[r2SCAN] TiNi3 (P6_3/mmc): shear modulus = 94.2 GPa, Young's modulus = 246 GPa, Poisson ratio = 0.31, density = 8.16 g/cm³, hydrostatic bulk modulus = 214 GPa, universal anisotropy index = 0.38
[HSE06] Cd3HgSe4 (R3m), on the lattice of Cd3HgS4: theoretical smallest direct gap = 1.190 eV
[r2SCAN with the coupling to phonons] YZr2N3 (P4/nmm), spin-orbit: if heavy: Sommerfeld coefficient γ in r2SCAN, with any correction for spin-orbit coupling = 7.00 mJ/(mol K²)
[r2SCAN] zirconium (P6_3/mmc), (10-10) surface, Zr-terminated, with 2 Zr beneath: outer atoms move out from slab middle (Zr) = -0.06 Å
[r2SCAN shifted to the HSE06 gap] Ca3Ga2Si3O12 (Ia-3d): refractive index at long wavelengths = 1.75, electronic permittivity = 3.05, refractive index at 589 nm = 1.76, Abbe number = 69, onset of direct absorption at 1 per μm = 7.04 eV, theoretical onset above band gap = 0.60 eV [measured: refractive index 1.771 (at 589 nm)]
[r2SCAN+rVV10] C17H20O (Cc): volume = 8.4 Å³ per atom
[r2SCAN+rVV10] CrSnSe3 (R-3): electron density of states mass = 1.1 m_e, effective density of conduction states at 300 K = 2.9e+19 per cm³, distance to the next conduction band of its spin = 0.71 eV, distance to the conduction bottom of the other spin = 0.19 eV, hole mass = 1.1 m_e, hole density of states mass = 0.80 m_e
[optB86b-vdW] MgPb2Sn2S5 (R3m) (remark: doubtful: it includes the strain energy of another functional's geometry): energy of formation = -0.80 eV per atom
[r2SCAN with HSE06 band edges] dimagnesium silicate (Cmc2_1), Li on the Mg site (LiMg), position 4a, x/a = 0, y/b = 0.36, z/c = 0.17 (remark: further charges may be stable): transition level above valence band (0/-1) = 1.50 eV, transition level below conduction band (0/-1) = 5.24 eV
[r2SCAN] alpha-gallium mononitride, In on the Ga site paired with P on the N site (InGa–PN): binding energy (positive if they attract) (In_Ga(0) + P_N(+1) → In_Ga–P_N(+1)) = -0.23 eV, binding energy (positive if they attract) (In_Ga(0) + P_N(0) → In_Ga–P_N(0)) = -0.25 eV
[r2SCAN] YPtGe (Pnma): unscreened plasma energy of free electrons = 4.11 eV, least unscreened plasma energy over polarisations = 3.62 eV, lowest plasmon = 15.94 eV, sunlight absorbed by an opaque piece = 50 %, daylight through a 10 nm film = 35 %, width of hyperbolic range = 0.00 eV
[rev-vdW-DF2] SnGeSSe (Pm): volume = 24.1 Å³ per atom